Calculated properties

IrI3 [P-31m] by LDA -> conventional cell volume (Z = 2) 258.6 Å³
tetragonal Sr-Mg-Cu-Sn compound Sr2MgCu3Sn4 [No. 115] by r2SCAN -> conventional cell volume (10 atoms) 233.0 Å³
monoclinic ordered Ni5Sn0.5Si0.5 [No. 12] by PET-OMat-S (machine-learned potential) -> conventional cell volume (24 atoms) 275.2 Å³
orthorhombic Sr-Pd-Ga compound SrPd3Ga5 [No. 63] by r2SCAN -> conventional cell volume 679.3 Å³, number of formula units Z 4
KHgBrCl [I4/mmm] by r²SCAN+rVV10 -> conventional cell volume 469.4 Å³, number of atoms in the cell 16, volume per atom 29.34 Å³
rhombohedral magnesium mercury zinc selenide (Mg2HgZn2Se5) [No. 160] by PBEsol -> conventional cell volume (hexagonal axes) 752.4 Å³, number of formula units Z 3
trigonal ordered TlGaS0.5Se1.5 [No. 156] by PBE+D3(BJ) -> conventional cell volume 214.6 Å³, number of atoms in the cell 8
rhombohedral Ba2 O6 Se1 Sr1 [No. 148] by PET-MAD-S 1.6 (machine-learned potential) -> conventional cell volume (hexagonal axes) 439.9 Å³, number of atoms in the cell 30
orthorhombic barium silver tin sulfide (BaAg2SnS4) [No. 23] by r2SCAN -> conventional cell volume (16 atoms) 406.7 Å³
rhombohedral Gd-Mn-Bi compound Gd3Mn7Bi10 [No. 166] by r²SCAN+rVV10 -> conventional cell volume (hexagonal axes, Z = 3) 1577 Å³
Sc2Ni2Zn [Immm] by PET-OMAD-S (machine-learned potential) -> conventional cell volume (Z = 2) 153.4 Å³, volume per atom 15.34 Å³
orthorhombic Ca-Pt-Au compound Ca6Pt5Au [No. 71] by r2SCAN -> conventional cell volume 509.8 Å³, number of formula units Z 2
Sr2RuNiSi2 [P-4m2] by r²SCAN+rVV10 -> conventional cell volume 141.6 Å³, number of formula units Z 1
tetragonal niobium zinc germanide (NbZn2Ge) [No. 123] by PBEsol -> conventional cell volume (Z = 1) 60.00 Å³, volume per atom 15.00 Å³
rhombohedral carbon dioxide (CO2) [No. 166] by rVV10 (remark: doubtful: two programs disagree under rVV10) -> conventional cell volume (hexagonal axes) 123.7 Å³, number of atoms in the cell 9
cubic Ca-Au-Ag-In compound CaAuAgIn [No. 216] by r2SCAN -> conventional cell volume (16 atoms) 340.2 Å³
Hf2Zr2C3N [R-3m] by SevenNet-l3i5 (machine-learned potential) -> conventional cell volume (hexagonal axes, Z = 3) 304.9 Å³
Ca3SnF2 [Cmcm] by PBEsol -> conventional cell volume 537.3 Å³, number of atoms in the cell 24
triclinic Ca2 O8 Se3 [No. 2] by r²SCAN+rVV10 -> conventional cell volume (Z = 2) 380.1 Å³, volume per atom 14.62 Å³
orthorhombic ordered Sc0.4In0.2Al0.2Ga0.2N [No. 44] by PBEsol -> conventional cell volume 211.8 Å³, number of atoms in the cell 20
LiScSSe [P3m1] by HSE06 -> conventional cell volume (Z = 1) 83.86 Å³
cubic tin telluride by PBE -> conventional cell volume (8 atoms) 263.7 Å³
orthorhombic tungsten rhenium oxide (WRe3O12) [No. 25] by rVV10 -> conventional cell volume (16 atoms) 201.4 Å³
rhombohedral manganese iron oxide (MnFeO3) [No. 148] by r2SCAN -> conventional cell volume (hexagonal axes, 30 atoms) 294.9 Å³, volume per atom 9.830 Å³